Simulation summary

r²SCAN predicts that AgInY4 [P4/mmm] has an energy above hull of 49 meV/atom, a cohesive energy of 3.93 eV/atom, a states at Fermi level of 0.68 per eV per atom, an unenhanced Sommerfeld coefficient of 9.60 mJ/(mol K²) and a density of 5.70 g/cm³.
r²SCAN+rVV10 gives BaSr2AsN [P4/mmm] an energy above hull of 70 meV/atom, a cohesive energy of 3.84 eV/atom, a states at Fermi level of 0.01 per eV per atom, an unenhanced Sommerfeld coefficient of 0.10 mJ/(mol K²) and a density of 4.79 g/cm³.
r²SCAN predicts that In2Sc4Zr [P-1] has an energy above hull of 101 meV/atom, a cohesive energy of 4.11 eV/atom, a states at Fermi level of 0.67 per eV per atom, an unenhanced Sommerfeld coefficient of 10.99 mJ/(mol K²) and a density of 5.08 g/cm³.
r²SCAN predicts that Sc4Se2Te [Cmcm] has an energy above hull of 73 meV/atom, a cohesive energy of 4.72 eV/atom, a states at Fermi level of 0.52 per eV per atom, an unenhanced Sommerfeld coefficient of 8.54 mJ/(mol K²), a density of 4.97 g/cm³ and a formation energy with spin-orbit coupling of -1.370 eV/atom.
r²SCAN gives ScRu2Si2 [Pbcm] an energy above hull of 14 meV/atom, a cohesive energy of 6.05 eV/atom, a states at Fermi level of 0.11 per eV per atom, an unenhanced Sommerfeld coefficient of 1.35 mJ/(mol K²) and a density of 6.89 g/cm³.
r²SCAN gives Al9Pt4Y11 [Cmmm] an energy above hull of 37 meV/atom, a cohesive energy of 4.98 eV/atom, a states at Fermi level of 0.44 per eV per atom, an unenhanced Sommerfeld coefficient of 24.7 mJ/(mol K²), a density of 6.11 g/cm³ and a formation energy with spin-orbit coupling of -0.786 eV/atom.
r²SCAN predicts that Co28Ni [I-43m] has an energy above hull of 48 meV/atom, a cohesive energy of 4.68 eV/atom, a states at Fermi level of 0.77 per eV per atom, an unenhanced Sommerfeld coefficient of 52.8 mJ/(mol K²) and a density of 9.01 g/cm³.
r²SCAN gives As2MoV [Pmc21] an energy above hull of 36 meV/atom, a cohesive energy of 4.46 eV/atom, a states at Fermi level of 0.37 per eV per atom, an unenhanced Sommerfeld coefficient of 3.44 mJ/(mol K²) and a density of 7.71 g/cm³.
r²SCAN gives AgAu2SrZn [I-4m2] an energy above hull of 57 meV/atom, a cohesive energy of 3.06 eV/atom, a states at Fermi level of 0.38 per eV per atom, an unenhanced Sommerfeld coefficient of 4.50 mJ/(mol K²), a density of 9.82 g/cm³ and a formation energy with spin-orbit coupling of -0.464 eV/atom.
r²SCAN gives Ag3PdY2 [Pmm2] an energy above hull of 86 meV/atom, a cohesive energy of 3.89 eV/atom, a states at Fermi level of 0.66 per eV per atom, an unenhanced Sommerfeld coefficient of 9.36 mJ/(mol K²) and a density of 7.79 g/cm³.
r²SCAN+rVV10 predicts that In2Se4Sn [C2/m] has an energy above hull of 38 meV/atom, a cohesive energy of 3.38 eV/atom, a states at Fermi level of 0.04 per eV per atom, an unenhanced Sommerfeld coefficient of 0.63 mJ/(mol K²), a density of 5.85 g/cm³ and a formation energy with spin-orbit coupling of -0.576 eV/atom.
r²SCAN predicts that AgAu4Si3Sr2 [P-4m2] has an energy above hull of 50 meV/atom, a cohesive energy of 3.90 eV/atom, a states at Fermi level of 0.32 per eV per atom, an unenhanced Sommerfeld coefficient of 7.6 mJ/(mol K²), a density of 9.28 g/cm³ and a formation energy with spin-orbit coupling of -0.500 eV/atom.
r²SCAN predicts that Ba2Ca3Pt4 [P21/c] has an energy above hull of 0.0 meV/atom, a cohesive energy of 4.59 eV/atom, a states at Fermi level of 0.37 per eV per atom, an unenhanced Sommerfeld coefficient of 7.74 mJ/(mol K²), a density of 8.22 g/cm³ and a formation energy with spin-orbit coupling of -0.857 eV/atom.
r²SCAN predicts that C2PSSc4 [P-6m2] has an energy above hull of 97 meV/atom, a cohesive energy of 5.96 eV/atom, a states at Fermi level of 0.15 per eV per atom, an unenhanced Sommerfeld coefficient of 2.72 mJ/(mol K²) and a density of 3.58 g/cm³.
r²SCAN predicts that InPt6Rh5 [Cmmm] has an energy above hull of 44 meV/atom, a cohesive energy of 5.42 eV/atom, a states at Fermi level of 1.21 per eV per atom, an unenhanced Sommerfeld coefficient of 34.3 mJ/(mol K²), a density of 16.56 g/cm³ and a formation energy with spin-orbit coupling of -0.116 eV/atom.
r²SCAN predicts that B3MoTi [Cmcm] has an energy above hull of 16 meV/atom, a cohesive energy of 6.64 eV/atom, a states at Fermi level of 0.30 per eV per atom, an unenhanced Sommerfeld coefficient of 3.50 mJ/(mol K²) and a density of 6.36 g/cm³.
r²SCAN predicts that Al5Hf2Pd2Ti [P4/mbm] has an energy above hull of 90 meV/atom, a cohesive energy of 4.96 eV/atom, a states at Fermi level of 0.44 per eV per atom, an unenhanced Sommerfeld coefficient of 10.4 mJ/(mol K²), a density of 7.44 g/cm³ and a formation energy with spin-orbit coupling of -0.599 eV/atom.
r²SCAN predicts that Ga2Pt2SrZn [P-3m1] has an energy above hull of 27 meV/atom, a cohesive energy of 4.16 eV/atom, a states at Fermi level of 0.39 per eV per atom, an unenhanced Sommerfeld coefficient of 5.46 mJ/(mol K²), a density of 9.70 g/cm³ and a formation energy with spin-orbit coupling of -0.757 eV/atom.
r²SCAN gives V6GaAl [Pm-3] an energy above hull of 62 meV/atom, a cohesive energy of 4.52 eV/atom, a states at Fermi level of 0.91 per eV per atom, an unenhanced Sommerfeld coefficient of 17.12 mJ/(mol K²) and a density of 5.94 g/cm³.
r²SCAN gives BaRhIrCu [R3m] an energy above hull of 36 meV/atom, a cohesive energy of 4.80 eV/atom, a states at Fermi level of 0.63 per eV per atom, an unenhanced Sommerfeld coefficient of 5.92 mJ/(mol K²), a density of 9.08 g/cm³ and a formation energy with spin-orbit coupling of -0.175 eV/atom.
r²SCAN gives Eu2Ir3Rh [R-3m] an energy above hull of 0.0 meV/atom, a cohesive energy of 5.77 eV/atom, a states at Fermi level of 1.48 per eV per atom, an unenhanced Sommerfeld coefficient of 20.88 mJ/(mol K²), a density of 14.83 g/cm³ and a formation energy with spin-orbit coupling of -0.592 eV/atom.
r²SCAN gives NiPt3Si4 [P21/m] an energy above hull of 5 meV/atom, a cohesive energy of 5.68 eV/atom, a states at Fermi level of 0.25 per eV per atom, an unenhanced Sommerfeld coefficient of 4.72 mJ/(mol K²), a density of 10.97 g/cm³ and a formation energy with spin-orbit coupling of -0.618 eV/atom.
r²SCAN predicts that CoScTi [P4/nmm] has an energy above hull of 140 meV/atom, a cohesive energy of 4.61 eV/atom, a states at Fermi level of 1.39 per eV per atom, an unenhanced Sommerfeld coefficient of 9.87 mJ/(mol K²) and a density of 4.94 g/cm³.
r²SCAN predicts that Ni2AuAl [P4/mmm] has an energy above hull of 30 meV/atom, a cohesive energy of 4.44 eV/atom, a states at Fermi level of 0.27 per eV per atom, an unenhanced Sommerfeld coefficient of 2.56 mJ/(mol K²), a density of 11.13 g/cm³ and a formation energy with spin-orbit coupling of -0.379 eV/atom.
r²SCAN predicts that BiC2GaZr4 [P-6m2] has an energy above hull of 38 meV/atom, a cohesive energy of 6.17 eV/atom, a states at Fermi level of 0.29 per eV per atom, an unenhanced Sommerfeld coefficient of 5.44 mJ/(mol K²), a density of 7.75 g/cm³ and a formation energy with spin-orbit coupling of -0.777 eV/atom.
r²SCAN gives AlCNb3 [Cmcm] an energy above hull of 5 meV/atom, a cohesive energy of 6.62 eV/atom, a states at Fermi level of 0.41 per eV per atom, an unenhanced Sommerfeld coefficient of 4.80 mJ/(mol K²) and a density of 7.01 g/cm³.
r²SCAN gives Ru9Al3B8 [P-62m] an energy above hull of 30 meV/atom, a cohesive energy of 6.30 eV/atom, a states at Fermi level of 0.30 per eV per atom, an unenhanced Sommerfeld coefficient of 14.2 mJ/(mol K²) and a density of 8.51 g/cm³.
r²SCAN+rVV10 gives Ce2CsS6 [Amm2] an energy above hull of 0.0 meV/atom, a cohesive energy of 4.82 eV/atom, a states at Fermi level of 0.53 per eV per atom, an unenhanced Sommerfeld coefficient of 11.16 mJ/(mol K²) and a density of 4.00 g/cm³.
r²SCAN predicts that Ba2Cu3NdO6 [P4/mmm] has an energy above hull of 0.0 meV/atom, a states at Fermi level of 0.12 per eV per atom, an unenhanced Sommerfeld coefficient of 3.2 mJ/(mol K²), a density of 6.49 g/cm³ and a net moment without 4f moments of 0.00 μB per formula unit.
r²SCAN+U predicts that BaO56P4W16 [C2/m] has an energy above hull of 5 meV/atom, a states at Fermi level of 0.11 per eV per atom, an unenhanced Sommerfeld coefficient of 19.2 mJ/(mol K²), a density of 6.47 g/cm³ and a states at Fermi level with spin-orbit coupling of 0.11 per eV per atom.
r²SCAN predicts that Ag3BaCa [Cmcm] has an energy above hull of 17 meV/atom, a cohesive energy of 2.83 eV/atom, a states at Fermi level of 0.48 per eV per atom, an unenhanced Sommerfeld coefficient of 5.70 mJ/(mol K²) and a density of 5.83 g/cm³.
r²SCAN gives HfMnPd14 [P4/mmm] an energy above hull of 22 meV/atom, a cohesive energy of 4.52 eV/atom, a states at Fermi level of 0.86 per eV per atom, an unenhanced Sommerfeld coefficient of 32.3 mJ/(mol K²), a density of 11.79 g/cm³ and a formation energy with spin-orbit coupling of -0.330 eV/atom.